First-principles data

r²SCAN+rVV10 predicts that amorphous silicon lanthanum hafnium oxide (La/(Si+La+Hf) = 0.36, Hf/(Si+La+Hf) = 0.27) (remark: a learned potential made the glass) has a S$_{vib}$ at T = 300 K of 2.41 k_B per atom and a zero-point energy per atom of 75.9 meV atom⁻¹.
r2SCAN gives Ba$_2$Zn$_2$Ga$_3$ (C2/m) an energy above the ground-state hull of 87 meV atom⁻¹, an E$_{coh}$ of 2.60 eV atom⁻¹, a DOS(E$_F$) of 0.56 per eV per atom, a bare Sommerfeld coefficient of 9.17 mJ/(mol K²) and a ρ$_{calc}$ of 5.44 g cm⁻³.
r²SCAN+U gives MnVSbO$_6$ (Pbcn) a C$_V$,m at 50 K of 16.2 J/(mol K), a C$_V$,m at 100 K of 59.4 J/(mol K), a C$_V$,m at 200 K of 126.0 J/(mol K), a C$_V$,m at 298 K of 163.8 J/(mol K), a C$_V$,m at 600 K of 205.2 J/(mol K) and a C$_V$,m at 1000 K of 216.9 J/(mol K).
r²SCAN+rVV10 predicts that La$_4$AsP$_2$O (Cmcm) has an energy above the ground-state hull of 50 meV atom⁻¹, an E$_{coh}$ of 5.84 eV atom⁻¹, a DOS(E$_F$) of 0.40 per eV per atom, a bare Sommerfeld coefficient of 7.52 mJ/(mol K²) and a ρ$_{calc}$ of 5.55 g cm⁻³.
r2SCAN predicts that Sr$_2$MnPaS$_6$ (P2$_1$/c) has an energy above the ground-state hull of 13 meV atom⁻¹, an E$_{coh}$ of 4.92 eV atom⁻¹, a DOS(E$_F$) of 0.07 per eV per atom, a bare Sommerfeld coefficient of 1.5 mJ/(mol K²), a ρ$_{calc}$ of 4.58 g cm⁻³ and a formation enthalpy with spin-orbit coupling of -1.839 eV atom⁻¹.
r2SCAN predicts that MgZr(PO$_4$)$_2$·4H$_2$O (P$\bar{1}$) has a vibrational contribution to the entropy at 50 K of 19 J/(mol K), a vibrational contribution to the entropy at 100 K of 77 J/(mol K), a vibrational contribution to the entropy at 200 K of 209 J/(mol K), a vibrational contribution to the entropy at 298 K of 326 J/(mol K), a vibrational contribution to the entropy at 600 K of 600 J/(mol K) and a vibrational contribution to the entropy at 1000 K of 845 J/(mol K).
r2SCAN gives Ti$_4$CoRh (P4/mmm) an energy above the ground-state hull of 13 meV atom⁻¹, an E$_{coh}$ of 5.27 eV atom⁻¹, a DOS(E$_F$) of 0.60 per eV per atom, a bare Sommerfeld coefficient of 8.52 mJ/(mol K²) and a ρ$_{calc}$ of 6.60 g cm⁻³.
PBEsol+DMFT gives a (010)-oriented Tb$_2$Fe$_2$CSi$_2$ surface (C2/m) (d$_{slab}$ = 7.8 Å) a γ of 15.190 mJ/(mol K²).